Calculated properties

According to PBEsol+DMFT, TaCo2Al (P4/mmm, tetragonal) has an electronic specific heat coefficient Cel/T of 8.024 mJ/(mol K²).

According to DFT (r2SCAN), MnIrGe (P-62m) has a formation energy relative to the convex hull of 34 meV/atom, a cohesive energy per atom of 5.13 eV/atom, a DOS(EF) of 0.37 per eV per atom, a γ_band of 2.58 mJ/(mol K²), a crystallographic density Dx of 12.04 g/cm³ and a spin-orbit-corrected formation energy per atom of -0.377 eV/atom.

At the r2SCAN, harmonic, at constant volume level, V3Co2PN (P4/mmm, tetragonal) shows an isochoric heat capacity at 298 K from r2SCAN harmonic lattice dynamics of 149.8 J/(mol K).

According to DFT (r2SCAN), ThRuOsGe2 (I-4m2, tetragonal) has a formation energy relative to the convex hull of 1 meV/atom, a cohesive energy per atom of 6.24 eV/atom, a DOS(EF) of 0.46 per eV per atom, a γ_band of 5.40 mJ/(mol K²), a crystallographic density Dx of 12.12 g/cm³ and a spin-orbit-corrected formation energy per atom of -0.620 eV/atom.

At the PBEsol+DMFT level, Ti4MoAl3 (I4/mmm, tetragonal) shows an electronic specific heat coefficient Cel/T of 17.720 mJ/(mol K²).

According to DFT (r2SCAN), Y3Ag2In4 (C2/m, monoclinic) has a formation energy relative to the convex hull of 14 meV/atom, a cohesive energy per atom of 3.61 eV/atom, a DOS(EF) of 0.50 per eV per atom, a γ_band of 10.62 mJ/(mol K²) and a crystallographic density Dx of 7.18 g/cm³.

According to r2SCAN+rVV10, TiTa2Se2S4 (P3m1, trigonal) has a formation energy relative to the convex hull of 67 meV/atom, a cohesive energy per atom of 5.54 eV/atom, a DOS(EF) of 0.34 per eV per atom, a γ_band of 7.20 mJ/(mol K²), a crystallographic density Dx of 6.09 g/cm³ and a spin-orbit-corrected formation energy per atom of -1.170 eV/atom.

At the PBEsol+DMFT level, Co2AgS4 (Fd-3m, cubic) shows an electronic specific heat coefficient Cel/T of 11.669 mJ/(mol K²).

At the DFT (r2SCAN) level, Cu2NpRuO8 (Cmmm, orthorhombic) shows a formation energy relative to the convex hull of 28 meV/atom, a cohesive energy per atom of 4.97 eV/atom, a DOS(EF) of 0.18 per eV per atom, a γ_band of 5.0 mJ/(mol K²), a crystallographic density Dx of 7.47 g/cm³ and a spin-orbit-corrected formation energy per atom of -1.558 eV/atom.

At the r2SCAN+rVV10 level, KTcP (P4/nmm, tetragonal) shows a formation energy relative to the convex hull of 16 meV/atom, a cohesive energy per atom of 4.17 eV/atom, a DOS(EF) of 0.67 per eV per atom, a γ_band of 4.74 mJ/(mol K²) and a crystallographic density Dx of 3.46 g/cm³.

According to r2SCAN, harmonic, MoZn3 (Pm-3m, cubic) has a ratio of the frequencies just above and just below the lowest phonon gap in r2SCAN (1 for a gapless spectrum) of 1, a ZPVE (r²SCAN) of 32.6 meV/atom and an entropy of lattice vibrations at 298 K at the r2SCAN level of 123.6 J/(mol K).

At the r2SCAN+rVV10 level, W2Se3S (P-6m2, hexagonal) shows a V(300 K) of 20.15 A^3/atom, a density ρ at T = 300 K of 8.75 g/cm³, a bulk modulus without zero-point or thermal effects of 40 GPa, a B(0 K) of 39 GPa, a B(300 K) of 37 GPa and a Cp(300 K) of 136.2 J/(mol K).

At the PBEsol+DMFT level, NiPt3 (P4/mmm) (remark: not the ground state) shows an electronic specific heat coefficient Cel/T of 21.092 mJ/(mol K²).

According to DFT (r2SCAN), Ti2Ga3 (P4/m, tetragonal) has a formation energy relative to the convex hull of 0.0 meV/atom, a cohesive energy per atom of 4.08 eV/atom, a DOS(EF) of 0.52 per eV per atom, a γ_band of 6.05 mJ/(mol K²) and a crystallographic density Dx of 6.54 g/cm³.

According to DFT (r2SCAN), Sr2Pt3In5 (Cmc21, orthorhombic) has a formation energy relative to the convex hull of 35 meV/atom, a cohesive energy per atom of 4.01 eV/atom, a DOS(EF) of 0.50 per eV per atom, a γ_band of 11.7 mJ/(mol K²), a crystallographic density Dx of 9.60 g/cm³ and a spin-orbit-corrected formation energy per atom of -0.729 eV/atom.

According to DFT (r2SCAN), YNi2Al3 (P6/mmm, hexagonal) has a phonon entropy at 50 K of 7.8 J/(mol K), a phonon entropy at 100 K of 40.2 J/(mol K), a phonon entropy at 200 K of 108.0 J/(mol K), a phonon entropy at 298 K of 159.0 J/(mol K), a phonon entropy at 600 K of 257.4 J/(mol K) and a phonon entropy at 1000 K of 332.4 J/(mol K).

At the PBEsol+DMFT level, Ti5Mn4Co (P4/mmm) shows an electronic specific heat coefficient Cel/T of 27.77 mJ/(mol K²).

According to DFT (r2SCAN), Y5Se (Cm, monoclinic) has a formation energy relative to the convex hull of 121 meV/atom, a cohesive energy per atom of 4.41 eV/atom, a DOS(EF) of 0.64 per eV per atom, a γ_band of 9.06 mJ/(mol K²) and a crystallographic density Dx of 4.73 g/cm³.

At the DFT (r2SCAN) level, Rb2W3O9(TeO3) (P31c, trigonal) shows a heat capacity at 50 K and constant volume of 94 J/(mol K), a heat capacity at 100 K and constant volume of 176 J/(mol K), a heat capacity at 200 K and constant volume of 284 J/(mol K), a heat capacity at 298 K and constant volume of 344 J/(mol K), a heat capacity at 600 K and constant volume of 412 J/(mol K) and a heat capacity at 1000 K and constant volume of 434 J/(mol K).

At the DFT (r2SCAN) level, Ca2AgZn2 (C2/c) shows a formation energy relative to the convex hull of 45 meV/atom, a cohesive energy per atom of 2.26 eV/atom, a DOS(EF) of 0.66 per eV per atom, a γ_band of 7.80 mJ/(mol K²) and a crystallographic density Dx of 4.60 g/cm³.

At the PBEsol+DMFT level, NbAl2 (P2/m, monoclinic) shows an electronic specific heat coefficient Cel/T of 3.378 mJ/(mol K²).

According to PBEsol+DMFT, ScFe4Si2 (P42/mnm, tetragonal) has an electronic specific heat coefficient Cel/T of 54.817 mJ/(mol K²).

At the PBEsol+DMFT level, Y6Co4AgAu (I4/mmm) shows an electronic specific heat coefficient Cel/T of 34.99 mJ/(mol K²).

According to DFT (r2SCAN), CrPdAl2 (P4/mmm) has a formation energy relative to the convex hull of 59 meV/atom, a cohesive energy per atom of 4.21 eV/atom, a DOS(EF) of 0.25 per eV per atom, a γ_band of 2.40 mJ/(mol K²) and a crystallographic density Dx of 6.10 g/cm³.